Calculated properties

Formula, Space group, Functional, Remark, Result
Sr2MoO4, "Pbca, orthorhombic", r2SCAN+U, -, unit cell volume (28 atoms) 405.4 Å³
Cr8Pt, "I4/mmm, tetragonal", DFT (PBEsol), -, unit cell volume 210.7 Å³; number of formula units Z 2; volume per atom 11.71 Å³
MgAgAl, "Imma, orthorhombic", DFT (r2SCAN), -, unit cell volume (12 atoms) 216.6 Å³
CsZnBiF6, P312, r2SCAN+SOC, -, unit cell volume 188.5 Å³; number of formula units Z 1
Y3IrO7, "Cmcm, orthorhombic", DFT (PBEsol), -, unit cell volume (Z = 4) 550.5 Å³
ordered Ge1.5Si1.5N4, "Imm2, orthorhombic", DFT (LDA), -, unit cell volume (28 atoms) 249.3 Å³
ordered Ba0.5Ca0.5RuO3, "Imm2, orthorhombic", MACE-MPA-0 (machine-learned potential), -, unit cell volume 253.6 Å³; number of atoms in the cell 20; volume per atom 12.68 Å³
RbAuS2O8, "P-1, triclinic", DFT (PBEsol), -, unit cell volume (Z = 1) 182.8 Å³
La3Y4S8, "C2/m, monoclinic", DFT (r2SCAN), -, unit cell volume 738.9 Å³; number of formula units Z 2; volume per atom 24.63 Å³
TaVPd10, "C2/m, monoclinic", DFT (r2SCAN), -, unit cell volume 358.3 Å³; number of atoms in the cell 24
HfSnO4, "Pmn2_1, orthorhombic", DFT (PBEsol), -, unit cell volume (Z = 2) 147.4 Å³
beta-Zn2V2O7, -, DFT (r2SCAN), -, unit cell volume 266.3 Å³; number of atoms in the cell 22
defect stannite ZnGa2Se4, -, DFT (r2SCAN), -, unit cell volume 336.6 Å³; number of atoms in the cell 14
zinc-blende GaSb, "F-43m, cubic", BLYP, -, unit cell volume 260.0 Å³; number of atoms in the cell 8
BaCa2Au4Bi, "Pmmm, orthorhombic", DFT (r2SCAN), -, unit cell volume (Z = 1) 212.4 Å³
LaSc2InN, P4/mmm, DFT (r2SCAN), -, unit cell volume 105.9 Å³; number of formula units Z 1
CaGa2C2, "P2/m, monoclinic", PET-OMat-S (machine-learned potential), -, unit cell volume (5 atoms) 74.57 Å³
Y3NbO7, "Cmcm, orthorhombic", DFT (r2SCAN), -, unit cell volume 574.3 Å³; number of formula units Z 4
Ti3B2O, "C2/c, monoclinic", SevenNet-0 (machine-learned potential), -, unit cell volume (24 atoms) 263.6 Å³
SrMgZn2Ga2, "P-3m1, trigonal", PET-OMAD-S (machine-learned potential), -, unit cell volume (6 atoms) 121.2 Å³
K2PtAs2, "Cmcm, orthorhombic", DFT (r2SCAN), -, unit cell volume (Z = 4) 563.4 Å³
HgTe, P3221, MS-B86bl, doubtful: it relaxed to a cell whose proportions differ from the given one's by over 8%, unit cell volume 229.0 Å³; number of atoms in the cell 6; volume per atom 38.17 Å³
ScAl4P3Se3, "Pmm2, orthorhombic", MACE-MPA-0 (machine-learned potential), -, unit cell volume 264.7 Å³; number of formula units Z 1
Ge4SnSeTe4, "P4mm, tetragonal", DFT (LDA), -, unit cell volume 274.0 Å³; number of formula units Z 1